Computed values

Q: What does r²SCAN give for AuZn6Ga (P-1)?
A: The Au 5d projected DOS at the Fermi level (states/eV per Au atom) is 0.055, the Zn 3d projected DOS at the Fermi level (states/eV per Zn atom) is 0.007, the Ga 4s projected DOS at the Fermi level (states/eV per Ga atom) is 0.058 and the Ga 4p projected DOS at the Fermi level (states/eV per Ga atom) is 0.36.

Q: What does r2SCAN+rVV10 give for Ba2SrSiO (P4/mmm)?
A: The Ba 5d projected DOS at the Fermi level (states/eV per Ba atom) is 0.023, the Sr 4d projected DOS at the Fermi level (states/eV per Sr atom) is 0.015, the Si 3p projected DOS at the Fermi level (states/eV per Si atom) is 0.024 and the O 2p projected DOS at the Fermi level (states/eV per O atom) is 0.00.

Task: estimate the r²SCAN result for TaWMo (P3m1).
Answer: Ta 5d projected DOS at the Fermi level (states/eV per Ta atom) 0.38, W 5d projected DOS at the Fermi level (states/eV per W atom) 0.31 and Mo 4d projected DOS at the Fermi level (states/eV per Mo atom) 0.32

Task: estimate the r²SCAN result for NiBiSb (Pmn21).
Answer: Ni 3d projected DOS at the Fermi level (states/eV per Ni atom) 0.47, Bi 6s projected DOS at the Fermi level (states/eV per Bi atom) 0.048, Bi 6p projected DOS at the Fermi level (states/eV per Bi atom) 0.34, Sb 5s projected DOS at the Fermi level (states/eV per Sb atom) 0.061 and Sb 5p projected DOS at the Fermi level (states/eV per Sb atom) 0.40

Q: What does r²SCAN give for L11 PtAg (R-3m)?
A: The Pt 5d projected DOS at the Fermi level (states/eV per Pt atom) is 0.54 and the Ag 4d projected DOS at the Fermi level (states/eV per Ag atom) is 0.039.

Task: estimate the r²SCAN result for Y2Ru2Al (Cmce).
Answer: Y 4d projected DOS at the Fermi level (states/eV per Y atom) 0.41, Ru 4d projected DOS at the Fermi level (states/eV per Ru atom) 0.77 and Al 3p projected DOS at the Fermi level (states/eV per Al atom) 0.36

Q: What does r²SCAN give for Y2RuInC (P4/mmm)?
A: The Y 4d projected DOS at the Fermi level (states/eV per Y atom) is 0.53, the Ru 4d projected DOS at the Fermi level (states/eV per Ru atom) is 0.81, the In 5s projected DOS at the Fermi level (states/eV per In atom) is 0.053, the In 5p projected DOS at the Fermi level (states/eV per In atom) is 0.44 and the C 2p projected DOS at the Fermi level (states/eV per C atom) is 0.19.

Q: What does r²SCAN give for TiCu3Ga (Cmcm)?
A: The Ti 3d projected DOS at the Fermi level (states/eV per Ti atom) is 1.07, the Cu 3d projected DOS at the Fermi level (states/eV per Cu atom) is 0.098, the Ga 4s projected DOS at the Fermi level (states/eV per Ga atom) is 0.025 and the Ga 4p projected DOS at the Fermi level (states/eV per Ga atom) is 0.16.

Q: What does r²SCAN give for Cr3Mn3B4 (Amm2)?
A: The Cr 3d projected DOS at the Fermi level (states/eV per Cr atom) is 0.64, the Mn 3d projected DOS at the Fermi level (states/eV per Mn atom) is 0.47 and the B 2p projected DOS at the Fermi level (states/eV per B atom) is 0.048.

Q: What does r²SCAN give for LaMg2In (F-43m)?
A: The La 5d projected DOS at the Fermi level (states/eV per La atom) is 0.45, the La 4f projected DOS at the Fermi level (states/eV per La atom) is 0.16, the In 5s projected DOS at the Fermi level (states/eV per In atom) is 0.079 and the In 5p projected DOS at the Fermi level (states/eV per In atom) is 0.15.

Task: estimate the r²SCAN result for CaMgPb (Pnma).
Answer: Ca 3d projected DOS at the Fermi level (states/eV per Ca atom) 0.051, Pb 6s projected DOS at the Fermi level (states/eV per Pb atom) 0.002 and Pb 6p projected DOS at the Fermi level (states/eV per Pb atom) 0.023

Q: What does r²SCAN give for TiNiP (P-62m)?
A: The Ti 3d projected DOS at the Fermi level (states/eV per Ti atom) is 1.15, the Ni 3d projected DOS at the Fermi level (states/eV per Ni atom) is 0.38 and the P 3p projected DOS at the Fermi level (states/eV per P atom) is 0.064.

Task: estimate the r²SCAN result for Ti3NbCo (C2/m).
Answer: Ti 3d projected DOS at the Fermi level (states/eV per Ti atom) 1.03, Nb 4d projected DOS at the Fermi level (states/eV per Nb atom) 0.82 and Co 3d projected DOS at the Fermi level (states/eV per Co atom) 0.32

Task: estimate the r²SCAN result for Zr2MnRh (P4/mmm).
Answer: Zr 4d projected DOS at the Fermi level (states/eV per Zr atom) 0.79, Mn 3d projected DOS at the Fermi level (states/eV per Mn atom) 1.03 and Rh 4d projected DOS at the Fermi level (states/eV per Rh atom) 0.43

Q: What does r²SCAN give for ZrRhAuZn (I-4m2)?
A: The Zr 4d projected DOS at the Fermi level (states/eV per Zr atom) is 0.33, the Rh 4d projected DOS at the Fermi level (states/eV per Rh atom) is 0.19, the Au 5d projected DOS at the Fermi level (states/eV per Au atom) is 0.052 and the Zn 3d projected DOS at the Fermi level (states/eV per Zn atom) is 0.003.

Task: estimate the r2SCAN+rVV10 result for Na2InPaTe4 (P2/m).
Answer: In 5s projected DOS at the Fermi level (states/eV per In atom) 0.73, In 5p projected DOS at the Fermi level (states/eV per In atom) 0.021, Pa 6d projected DOS at the Fermi level (states/eV per Pa atom) 0.49, Pa 5f projected DOS at the Fermi level (states/eV per Pa atom) 0.86, Te 5s projected DOS at the Fermi level (states/eV per Te atom) 0.009 and Te 5p projected DOS at the Fermi level (states/eV per Te atom) 0.16

Q: What does r2SCAN+rVV10 give for Ca5In4Sb5 (P4nc)?
A: The Ca 3d projected DOS at the Fermi level (states/eV per Ca atom) is 0.26, the In 5s projected DOS at the Fermi level (states/eV per In atom) is 0.085, the In 5p projected DOS at the Fermi level (states/eV per In atom) is 0.24, the Sb 5s projected DOS at the Fermi level (states/eV per Sb atom) is 0.014 and the Sb 5p projected DOS at the Fermi level (states/eV per Sb atom) is 1.07.

Task: estimate the r2SCAN+rVV10 result for TlCrGeTe3 (P21/m).
Answer: Te 5p projected DOS at the Fermi level (states/eV per Te atom) 0.038

Task: estimate the r²SCAN result for ZrPd3Zn2 (P-3m1).
Answer: Zr 4d projected DOS at the Fermi level (states/eV per Zr atom) 1.08, Pd 4d projected DOS at the Fermi level (states/eV per Pd atom) 0.24 and Zn 3d projected DOS at the Fermi level (states/eV per Zn atom) 0.008

Q: What does r²SCAN give for LaPdAuSn2 (I-4m2)?
A: The La 5d projected DOS at the Fermi level (states/eV per La atom) is 0.63, the La 4f projected DOS at the Fermi level (states/eV per La atom) is 0.11, the Pd 4d projected DOS at the Fermi level (states/eV per Pd atom) is 0.22, the Au 5d projected DOS at the Fermi level (states/eV per Au atom) is 0.084, the Sn 5s projected DOS at the Fermi level (states/eV per Sn atom) is 0.046 and the Sn 5p projected DOS at the Fermi level (states/eV per Sn atom) is 0.30.

Q: What does r²SCAN give for HfVAl6 (P4/mmm)?
A: The Hf 5d projected DOS at the Fermi level (states/eV per Hf atom) is 0.53, the V 3d projected DOS at the Fermi level (states/eV per V atom) is 0.96 and the Al 3p projected DOS at the Fermi level (states/eV per Al atom) is 0.074.

Q: What does r²SCAN give for Cu15Ga4Si (P4/mmm)?
A: The Cu 3d projected DOS at the Fermi level (states/eV per Cu atom) is 0.089, the Ga 4s projected DOS at the Fermi level (states/eV per Ga atom) is 0.064, the Ga 4p projected DOS at the Fermi level (states/eV per Ga atom) is 0.46 and the Si 3p projected DOS at the Fermi level (states/eV per Si atom) is 0.46.

Q: What does r²SCAN give for BaY2Zn6 (P6/mmm)?
A: The Ba 5d projected DOS at the Fermi level (states/eV per Ba atom) is 0.74, the Y 4d projected DOS at the Fermi level (states/eV per Y atom) is 1.12 and the Zn 3d projected DOS at the Fermi level (states/eV per Zn atom) is 0.009.

Task: estimate the r²SCAN result for Ni6ZnIn (P4/mmm).
Answer: Ni 3d projected DOS at the Fermi level (states/eV per Ni atom) 0.66, Zn 3d projected DOS at the Fermi level (states/eV per Zn atom) 0.023, In 5s projected DOS at the Fermi level (states/eV per In atom) 0.18 and In 5p projected DOS at the Fermi level (states/eV per In atom) 0.16